r²SCAN predicts that ordered BaGa₃.₅Al₀.₅ (space group #115) has a resistivity–mean free path product along the worst axis of 55.7 ×10⁻¹⁶ Ω m². r²SCAN gives CaLa₂Au₂ (space group #127) an electric field gradient (EFG) V_zz at calcium nuclei of 2.11 ×10²¹ V/m², a η of the EFG at Ca of 0.00, an absolute value of the nuclear quadrupole coupling constant of calcium of 2.08 MHz, a highest pure quadrupole resonance frequency of calcium of 0.446 MHz, an electric field gradient (EFG) V_zz at lanthanum nuclei of 3.04 ×10²¹ V/m² and a η of the EFG at La of 0.67. GGA-PBEsol gives ordered Mg₀.₅Zn₀.₅O (space group #129) (P = 4.5 GPa) a lowest zone-center optical phonon frequency (negative if imaginary) of 123.7 cm^-1, a direction-averaged lattice contribution to the thermal conductivity at room temperature of 17.07 W/mK, a lattice thermal conductivity κ_⊥ (normal to c) at room temperature of 19.01 W/mK and an isotopically pure lattice thermal conductivity κ_pure at room temperature, averaged over x, y and z of 17.46 W/mK. r2SCAN+rVV10 gives Cs₂LiNp₂S₆ (space group #12) a conduction-band density-of-states effective mass of 2.1 m₀, an effective density of states in the conduction band at room temperature of 7.5e+19 cm⁻³, a ΔE to next CB (same spin) of 0.03 eV, an energy of the opposite-spin conduction band minimum above the CBM of 1.15 eV, an effective mass of a hole (m*_h) of 2.7 m₀ and a DOS effective mass m*_DOS (holes) of 2.5 m₀.